Simulation summary

When Fd-3m ZnGa2O4(110) on F-43m CdS(110) is calculated with r²SCAN+rVV10, the work of separation (WoS) is 1.10 J/m^2, the minimum distance across the interface d_min is 2.26 Å and the interfacial dipole is 0.54 eV.

When the (010) face of C8H9CoNO6 (P-1) (outermost layer H, subsurface H, O and H) is calculated with r²SCAN+rVV10, the atom-projected moment m of the Co atoms closest to the surface is 2.53 Bohr magnetons.

When C13H12N2O2 (P-1) is calculated with r²SCAN + SOC, the spin splitting of the valence band is 0.00 meV, the valence-band spin-splitting strength αv is 0.00 eV Å, the conduction-band spin splitting is 0.00 meV and the conduction-band spin-splitting coefficient α is 0.00 eV Å.

We ran r²SCAN on PtCd3 (P4/mmm) (on the lattice of PtAu3) and found that its average DOS within approximately ±0.2 eV of the Fermi level is 0.303 states/eV per atom.